{"formula": "rhombohedral KLuO2", "sg": "R-3m", "xc": "r2SCAN", "static permittivity that screens a point charge": 12.9}